1. amorphous 72.2ZnO-11.1Ga<sub>2</sub>O<sub>3</sub>-16.7GeO<sub>2</sub> (mol%): r2SCAN+rVV10 (remark: a learned potential made the glass) vibrational entropy at 300 K 2.62 k_B per atom, zero-point vibrational energy (ZPVE) 64.7 meV per atom
2. a-As<sub>35</sub>Ge<sub>23</sub>In<sub>10</sub>Se<sub>32</sub>: r2SCAN+rVV10 (remark: a learned potential made the glass) vibrational entropy at 300 K 4.74 k_B per atom, zero-point vibrational energy (ZPVE) 27.1 meV per atom
3. amorphous 40.7In<sub>2</sub>O<sub>3</sub>-51.9ZnO-7.4Al<sub>2</sub>O<sub>3</sub> (mol%): r2SCAN+rVV10 (remark: a learned potential made the glass) vibrational entropy at 300 K 2.67 k_B per atom, zero-point vibrational energy (ZPVE) 62.0 meV per atom
4. amorphous 51.7SnO<sub>2</sub>-33.3SiO<sub>2</sub>-14.9Ga<sub>2</sub>O<sub>3</sub> (mol%): r2SCAN+rVV10 (remark: a learned potential made the glass) vibrational entropy at 300 K 2.19 k_B per atom, zero-point vibrational energy (ZPVE) 79.8 meV per atom
5. amorphous Ge23Te44Se33: r2SCAN+rVV10 (remark: a learned potential made the glass) vibrational entropy at 300 K 5.40 k_B per atom, zero-point vibrational energy (ZPVE) 23.2 meV per atom
6. a-Ge<sub>39</sub>As<sub>29</sub>Te<sub>32</sub>: r2SCAN+rVV10 (remark: a learned potential made the glass) vibrational entropy at 300 K 4.99 k_B per atom, zero-point vibrational energy (ZPVE) 24.9 meV per atom
7. amorphous 48.1In<sub>2</sub>O<sub>3</sub>-51.9ZnO (mol%): r2SCAN+rVV10 (remark: a learned potential made the glass) vibrational entropy at 300 K 2.78 k_B per atom, zero-point vibrational energy (ZPVE) 58.4 meV per atom
8. a-Si (density 2.262 g/cm³): r2SCAN+rVV10 (remark: a learned potential made the glass) vibrational entropy at 300 K 2.49 k_B per atom, zero-point vibrational energy (ZPVE) 58.1 meV per atom
9. a-Sb<sub>18</sub>Se<sub>51</sub>Te<sub>31</sub>: r2SCAN+rVV10 (remark: a learned potential made the glass) vibrational entropy at 300 K 5.69 k_B per atom, zero-point vibrational energy (ZPVE) 20.1 meV per atom
10. a-Ge<sub>34</sub>Se<sub>66</sub>: r2SCAN+rVV10 (remark: a learned potential made the glass) vibrational entropy at 300 K 4.76 k_B per atom, zero-point vibrational energy (ZPVE) 28.7 meV per atom
11. amorphous 83In<sub>2</sub>O<sub>3</sub>-5.7Al<sub>2</sub>O<sub>3</sub>-11.3SiO<sub>2</sub> (mol%): r2SCAN+rVV10 (remark: a learned potential made the glass) vibrational entropy at 300 K 2.59 k_B per atom, zero-point vibrational energy (ZPVE) 64.4 meV per atom
12. W<sub>70</sub>Si<sub>20</sub>P<sub>10</sub> amorphous alloy: r2SCAN (remark: a learned potential made the glass) vibrational entropy at 300 K 3.88 k_B per atom, zero-point vibrational energy (ZPVE) 36.4 meV per atom
13. amorphous 61.7SiO<sub>2</sub>-13B<sub>2</sub>O<sub>3</sub>-10.5La<sub>2</sub>O<sub>3</sub>-14.8SrO (mol%): r2SCAN+rVV10 (remark: a learned potential made the glass) vibrational entropy at 300 K 2.06 k_B per atom, zero-point vibrational energy (ZPVE) 95.3 meV per atom
14. a-Si<sub>0.87</sub>B<sub>0.13</sub>O<sub>1.336</sub>N<sub>0.399</sub>: r2SCAN+rVV10 (remark: a learned potential made the glass) vibrational entropy at 300 K 1.54 k_B per atom, zero-point vibrational energy (ZPVE) 109 meV per atom
15. amorphous Al52Hf48 oxide: r2SCAN+rVV10 (remark: a learned potential made the glass) vibrational entropy at 300 K 2.01 k_B per atom, zero-point vibrational energy (ZPVE) 78.9 meV per atom
16. amorphous 80In<sub>2</sub>O<sub>3</sub>-20Ga<sub>2</sub>O<sub>3</sub> (mol%): r2SCAN+rVV10 (remark: a learned potential made the glass) vibrational entropy at 300 K 2.65 k_B per atom, zero-point vibrational energy (ZPVE) 61.8 meV per atom